Computed values

β-mercury(II) sulfide (F-43m), mercury interstitial, in the growth that favours it most; r2SCAN+rVV10 with HSE06 band edges (remark: further charges may be stable; From another starting structure this defect rearranged the whole cell, so a lower form exists, its energies are upper limits, and its levels may be wrong); defect formation energy at the valence band maximum (q = +2) -0.56 eV; defect formation energy at the valence band maximum (q = +1) -0.18 eV; defect formation energy at the valence band maximum (q = 0) 0.21 eV
C32H28F6N8O4Zn (P-1), hydrogen monovacancy, site 2i at 0.15 0.69 0.35, in equilibrium with the phases into which the crystal would decompose; r2SCAN+rVV10 with HSE06 band edges (remark: further charges may be stable); defect formation energy at the valence band maximum (q = +1) 2.19 eV; defect formation energy at the valence band maximum (q = 0) 2.05 eV; defect formation energy at the valence band maximum (q = -1) 5.71 eV
Y2TeSe2 (Immm), tellurium on the selenium site, in the growth that favours it most; r2SCAN+rVV10 with HSE06 band edges; defect formation energy at the valence band maximum (q = +4) 0.64 eV; defect formation energy at the valence band maximum (q = +1) 0.03 eV; defect formation energy at the valence band maximum (q = 0) 0.13 eV
Cu2MgSiS4 (I-42m), Si vacancy, in the growth that favours it most; r2SCAN with HSE06 band edges; defect formation energy at the valence band maximum (q = +1) 3.77 eV; defect formation energy at the valence band maximum (q = -4) 11.52 eV
ScSiSe3 (R-3), Sc vacancy, in the growth that favours it most; r2SCAN+rVV10 with HSE06 band edges; defect formation energy at the valence band maximum (q = -2) 5.73 eV; defect formation energy at the valence band maximum (q = -3) 6.86 eV
zincblende zinc monoselenide, selenium on the zinc site, in the growth that favours it most; r2SCAN with HSE06 band edges; defect formation energy at the valence band maximum (q = +2) 0.91 eV; defect formation energy at the valence band maximum (q = +1) 1.12 eV; defect formation energy at the valence band maximum (q = 0) 1.79 eV; defect formation energy at the valence band maximum (q = -1) 3.58 eV; defect formation energy at the valence band maximum (q = -2) 5.49 eV
CsMgH3 (R-3m), magnesium-site scandium, site 6c at 0 0 0.38, in equilibrium with the phases into which the crystal would decompose; r2SCAN with HSE06 band edges; defect formation energy at the valence band maximum (q = +1) -1.32 eV; defect formation energy at the valence band maximum (q = 0) 1.48 eV; defect formation energy at the valence band maximum (q = -1) 5.76 eV
Sr3CaHf4O12 (Pm), Eu on Ca's site, in the growth that favours it most; r2SCAN with HSE06 band edges (remark: Its formation energy is below zero at every Fermi level, so either the crystal takes up this defect in bulk, or a competing phase that would limit it isn't listed); defect formation energy at the valence band maximum (q = +1) -3.23 eV; defect formation energy at the valence band maximum (q = 0) -0.18 eV
Cd2Ge2As3P (C2), hydrogen at an interstitial site, in the growth that favours it most; r2SCAN+rVV10 with HSE06 band edges; defect formation energy at the valence band maximum (q = +1) 0.88 eV; defect formation energy at the valence band maximum (q = 0) 1.69 eV; defect formation energy at the valence band maximum (q = -1) 2.65 eV
Sc2GeTe4 (C2/m), tellurium interstitial, in the growth that favours it most; r2SCAN+rVV10 with HSE06 band edges (remark: further charges may be stable); defect formation energy at the valence band maximum (q = 0) 1.85 eV; defect formation energy at the valence band maximum (q = -2) 4.39 eV
BaSr2GaO4F (I4/mcm), strontium monovacancy, in the growth that favours it most; r2SCAN with HSE06 band edges (remark: further charges may be stable); defect formation energy at the valence band maximum (q = +1) 3.69 eV; defect formation energy at the valence band maximum (q = -1) 4.01 eV; defect formation energy at the valence band maximum (q = -2) 5.63 eV
Ba4Nb2TeO12 (R3m), barium monovacancy, site 3a at 0 0 0.15, in the growth that favours it most; r2SCAN with HSE06 band edges; defect formation energy at the valence band maximum (q = +2) 1.81 eV; defect formation energy at the valence band maximum (q = +1) 2.83 eV; defect formation energy at the valence band maximum (q = -1) 4.89 eV; defect formation energy at the valence band maximum (q = -2) 5.93 eV
CdSnAsP (I212121), tin-site antimony, in the growth that favours it most; r2SCAN+rVV10 with HSE06 band edges; defect formation energy at the valence band maximum (q = +1) 0.34 eV; defect formation energy at the valence band maximum (q = 0) 1.08 eV
monazite-type strontium selenate, strontium-site barium, in equilibrium with the phases into which the crystal would decompose; r2SCAN with HSE06 band edges (remark: further charges may be stable); defect formation energy at the valence band maximum (q = 0) 0.35 eV
lithium boronitride (P21/c), lithium-site cerium, site 4e at 0.25 0.52 0.5, in the growth that favours it most; r2SCAN with HSE06 band edges (remark: further charges may be stable); defect formation energy at the valence band maximum (q = +3) -3.12 eV; defect formation energy at the valence band maximum (q = +2) -2.49 eV; defect formation energy at the valence band maximum (q = +1) 0.68 eV; defect formation energy at the valence band maximum (q = 0) 4.15 eV; defect formation energy at the valence band maximum (q = -1) 8.27 eV; defect formation energy at the valence band maximum (q = -2) 12.31 eV
P2N6H10S (P21/c), sulfur-site fluorine, in equilibrium with the phases into which the crystal would decompose; r2SCAN+rVV10 with HSE06 band edges; defect formation energy at the valence band maximum (q = +1) -1.20 eV; defect formation energy at the valence band maximum (q = 0) 2.37 eV; defect formation energy at the valence band maximum (q = -1) 4.69 eV
silver cobaltite (P63/mmc), oxygen-site carbon, site 4f at 1/3 2/3 0.16, in the growth that favours it most; r2SCAN with HSE06 band edges (remark: further charges may be stable); defect formation energy at the valence band maximum (q = 0) 5.85 eV; defect formation energy at the valence band maximum (q = -1) 7.56 eV; defect formation energy at the valence band maximum (q = -2) 9.87 eV
CuAu-ordered copper aluminium disulphide, sulfur monovacancy, in the growth that favours it most; r2SCAN with HSE06 band edges; defect formation energy at the valence band maximum (q = +2) 1.44 eV; defect formation energy at the valence band maximum (q = 0) 2.22 eV; defect formation energy at the valence band maximum (q = -1) 3.96 eV; defect formation energy at the valence band maximum (q = -2) 7.11 eV; defect formation energy at the valence band maximum (q = -3) 10.38 eV
LaBi3Te6 (P21/m), bismuth monovacancy, site 2e at 0.6 0.25 0.15, in the growth that favours it most; r2SCAN+rVV10 with HSE06 band edges; defect formation energy at the valence band maximum (q = +1) 1.40 eV; defect formation energy at the valence band maximum (q = -1) 1.74 eV; defect formation energy at the valence band maximum (q = -2) 2.40 eV; defect formation energy at the valence band maximum (q = -3) 2.56 eV
ZB indium monophosphide, indium-site cerium, in the growth that favours it most; r2SCAN+rVV10 with HSE06 band edges; defect formation energy at the valence band maximum (q = +1) 1.79 eV; defect formation energy at the valence band maximum (q = 0) 2.04 eV
MgGeTe2 (R-3m), Ga on Ge's site, in the growth that favours it most; r2SCAN+rVV10 with HSE06 band edges (remark: further charges may be stable); defect formation energy at the valence band maximum (q = +1) 0.16 eV; defect formation energy at the valence band maximum (q = 0) 0.48 eV; defect formation energy at the valence band maximum (q = -1) 0.76 eV
Ag2CdSiSe3S (Cm), cadmium monovacancy, in the growth that favours it most; r2SCAN+rVV10 with HSE06 band edges (remark: further charges may be stable); defect formation energy at the valence band maximum (q = 0) 1.46 eV; defect formation energy at the valence band maximum (q = -2) 2.08 eV
chalcopyrite BeGeAs2, germanium on the beryllium site, in the growth that favours it most; r2SCAN with HSE06 band edges (remark: further charges may be stable); defect formation energy at the valence band maximum (q = +2) 0.03 eV; defect formation energy at the valence band maximum (q = +1) 1.20 eV; defect formation energy at the valence band maximum (q = 0) 2.46 eV
InGaN2 (Pmc21), Mg on Ga's site, in equilibrium with the phases into which the crystal would decompose; r2SCAN with HSE06 band edges; defect formation energy at the valence band maximum (q = 0) 1.70 eV; defect formation energy at the valence band maximum (q = -1) 1.75 eV
Cd3Te2Se (Cc), cadmium-site indium, site 4a at 0.0 0.24 0.52, in the growth that favours it most; r2SCAN+rVV10 with HSE06 band edges; defect formation energy at the valence band maximum (q = +1) -0.89 eV; defect formation energy at the valence band maximum (q = 0) 0.56 eV; defect formation energy at the valence band maximum (q = -1) 2.81 eV
Al2GeO4F2 (Pnma), Cr on Al's site, in the growth that favours it most; r2SCAN with HSE06 band edges (remark: further charges may be stable); defect formation energy at the valence band maximum (q = +3) -0.72 eV; defect formation energy at the valence band maximum (q = +2) -1.64 eV; defect formation energy at the valence band maximum (q = +1) -1.48 eV; defect formation energy at the valence band maximum (q = -1) 6.52 eV
Na6MgS4 (P63mc), magnesium-site aluminum, in the growth that favours it most; r2SCAN with HSE06 band edges; defect formation energy at the valence band maximum (q = +1) -2.55 eV; defect formation energy at the valence band maximum (q = 0) 0.94 eV
Lu3B5O12 (Pmna), oxygen-site carbon, site 4g at 0.25 0.66 0.25, in the growth that favours it most; r2SCAN with HSE06 band edges (remark: further charges may be stable); defect formation energy at the valence band maximum (q = -2) 12.31 eV
ordered In0.75Ga0.25P (P-43m), gallium-site magnesium, in the growth that favours it most; r2SCAN with HSE06 band edges; defect formation energy at the valence band maximum (q = 0) 1.01 eV; defect formation energy at the valence band maximum (q = -1) 1.06 eV
yttrium aluminium monoclinic (P21/c), oxygen-site nitrogen, site 4e at 0.11 0.74 0.54, in the growth that favours it most; r2SCAN with HSE06 band edges; defect formation energy at the valence band maximum (q = +3) -2.49 eV; defect formation energy at the valence band maximum (q = +2) -1.62 eV; defect formation energy at the valence band maximum (q = 0) 2.34 eV; defect formation energy at the valence band maximum (q = -1) 4.80 eV
Y2ScN3 (P-3m1), scandium monovacancy, in the growth that favours it most; r2SCAN with HSE06 band edges; defect formation energy at the valence band maximum (q = +3) 5.29 eV; defect formation energy at the valence band maximum (q = -2) 7.84 eV; defect formation energy at the valence band maximum (q = -3) 7.89 eV
Bi2CuSbO6 (P21/c), antimony-site silicon, in the growth that favours it most; r2SCAN with HSE06 band edges (remark: further charges may be stable); defect formation energy at the valence band maximum (q = +1) 2.77 eV; defect formation energy at the valence band maximum (q = -1) 2.47 eV